formula; method; remark; Schottky barrier to the conduction band [eV]; Schottky barrier to the valence band [eV]
NbIr/Ge (111); r²SCAN with HSE06 band edges; this method failed its lab check; 0.57; 0.09